Computed values

Compound	Symmetry	Method	Remark	Result
Hf8Co2MgAg	I4/mmm	optPBE-vdW	another spin order may be lower	total magnetic moment 0.89 μB/formula unit
copper(II) pyrovanadate	P21/c, monoclinic	r²SCAN+U	-	net magnetic moment 0.00 μB/formula unit
CuSiO3	Pmma	RS-DDH	not the ground state	magnetic moment per formula unit 1.0 μB
As8Ir8Se5Te3	P1, triclinic	r²SCAN+rVV10	-	total magnetic moment 0.00 μB/formula unit
HgMgTe2	I-42d, tetragonal	r²SCAN+rVV10	-	total magnetic moment 0.00 μB per formula unit
MoS4W	Pmma, orthorhombic	HSE06+D3	-	total spin moment per formula unit 0.00 μB
N2Se2TiY2	I41/acd, tetragonal	DFT (r2SCAN)	-	net magnetic moment 0.00 μB/formula unit
BiCaNa	F-43m, cubic	hybrid DFT (HSE06)	-	net moment per formula unit 0.00 μB
nitrogen(III) fluoride	I-43m, cubic	rev-vdW-DF2	-	net moment 0.00 μB/formula unit
Cs4Se4Sn	Pnma, orthorhombic	DFT (r2SCAN)	-	net moment per formula unit 0.00 μB
InNb3S6	P-62m	DFT (r2SCAN)	-	total magnetization per formula unit 0.00 μ_B
CoFeF6	P-1	r²SCAN+U	-	net moment 1.00 μB/formula unit
Mn6TiO8	Fm-3m	hybrid DFT (HSE06)	-	net moment per formula unit 0.00 μB
MnNa2O8Ta3	R3m, rhombohedral	DFT-PBE	another spin order may be lower	net moment 2.58 μB/formula unit
RbCeS2	R-3m	B1WC	-	total magnetic moment per formula unit 1.0 μB
FePtNi6	P4/mmm	rSCAN	-	total spin moment 7.50 μB per formula unit
AsBr2H	P21, monoclinic	rVV10	-	total magnetic moment per formula unit 0.00 μB
cubic calcium hexafluorozirconate	-	SCAN	-	total spin moment 0.00 μB per formula unit
Ba3In2O5I2	I4/mmm	r²SCAN+rVV10	-	magnetic moment 0.00 μB per formula unit
AlB2Ru5V2	P4/mbm, tetragonal	DFT (r2SCAN)	-	total magnetic moment per formula unit 0.00 μB
Ga4N5Sc	Pmn21, orthorhombic	DFT (r2SCAN)	-	total magnetic moment 0.00 μB per formula unit
thallium tetrafluoroaluminate	C2/c, monoclinic	DFT (r2SCAN)	-	magnetic moment 0.00 μB/formula unit
Mn2NiGa	Fm-3m	DFT (r2SCAN)	-	magnetic moment per formula unit 8.3 μB
Se6SnZr2	P-31m, trigonal	r²SCAN+rVV10	-	magnetic moment 0.00 μB/formula unit